Simulation summary

- Sr3LaBi3 (P213), temperature: 600, bands: hse06, carriers: electrons, doping: 19: AMSET without the carriers' screening of phonons (r²SCAN's bands fitted to HSE06's, with spin-orbit coupling) Seebeck coefficient with 10¹⁹ electrons per cm³ at 600 K by AMSET -492 μV/K